First-principles data

SrNi4P2 (#166)
functional: r²SCAN
ΔE_hull: 69 meV atom⁻¹
cohesive energy: 4.52 eV/atom
N(EF): 0.55 per eV per atom
γ_bare: 9.10 mJ/(mol K²)
density ρ: 6.33 g/cm^3

hexagonal Sc3In (P63/mmc)
functional: r²SCAN
ΔE_hull: 0.0 meV atom⁻¹
cohesive energy: 4.00 eV/atom
N(EF): 0.77 per eV per atom
γ_bare: 7.32 mJ/(mol K²)
density ρ: 4.48 g/cm^3
experiment: density = 4.38 g/cm³ (hexagonal)